Simulation summary

Ni<sub>47</sub>Cu<sub>16</sub>Sn (space group I4/mmm) by DFT (r2SCAN) -> shear modulus 84 GPa, Young's modulus 221 GPa
VMnP (space group P-62m) by DFT (r2SCAN) -> net moment 0.24 μB per atom